First-principles data

Compound; Symmetry; Functional; CIELAB lightness; CIELAB a* (+ red, − green); b*; CIELAB chroma C*
YPd4In6; I-42m, No. 121; r2SCAN; 81; -2; 0.00; 2